First-principles data

1. Pb$_5$S$_2$SeTe$_2$ (space group C2), Br dopant on a S site (site 1 of 2), site fraction 1/6: SOGGA11 (remark: doubtful: it includes the strain energy of another functional's geometry) energy of substitution 0.49 eV
2. RbKInF5 (space group Pmmm): HISS+SOC calculated lowest direct bandgap 7.899 eV
3. Eu3SbO6 (space group R-3): DFT (r2SCAN) E$_f$ -2.79 eV/atom
4. kotulskite (palladium monotelluride) (space group P6$_3$/mmc), uniaxial strain ε = -1.5% along [0001]: hybrid DFT (HSE06) lowest Γ-point phonon frequency excluding acoustic modes (imaginary reported as negative) 73.29 cm-1
5. cubic BP(110) covered by orthorhombic perovskite NaMgF$_3$(001): r2SCAN+rVV10 interfacial work of separation 1.11 J/m^2, closest atomic contact across the interface 1.52 Å, interface dipole potential -2.22 eV
6. FePt$_9$Sn$_2$ (space group P4/mmm): DFT (r2SCAN) occupation n_5p per Sn atom 2.5, DOS-weighted average of E − E$_F$ over occupied Sn 5p states -5.39 eV
7. NiAuIn$_2$ (space group Imm2): DFT (r2SCAN) zz component of the Ni electric-field-gradient tensor in its principal axis system 1.04 ×10²¹ V/m², electric field gradient asymmetry η at the nickel nucleus 0.56, Ni quadrupolar coupling magnitude 4.08 MHz, highest Ni NQR frequency 2.14 MHz
8. TmSc$_2$In$_3$Se$_6$ (space group C2/m): r2SCAN+rVV10 E$_f$ -1.40 eV/atom